Within MACE-MPA-0 (machine-learned potential), K2PbSeSO8 [R3m] is found to have a modulus of rigidity (Hill average) of 12.22 GPa, a Young's modulus E in the Hill approximation of 32.34 GPa, a highest Γ-point phonon frequency of the simulation cell of 1040 cm^-1, a Poisson's ratio from the Hill-averaged bulk and shear moduli of 0.323, a polycrystalline P-wave velocity of 3.310 km s⁻¹ and a speed of sound (shear waves, polycrystal) of 1.692 km s⁻¹.